DFT results

Calculations on a C14 WBe₂(10-10) slab (space group P6₃/mmc) (terminated by a half-occupied layer of Be, with 2 Be and W₂Be beneath) with r²SCAN yield an isotropic surface stress f (tensile positive) of 2.4 N/m.

With HSE, we obtain for GdRuO4 (space group P-1) a computed energy gap of 1.9 eV.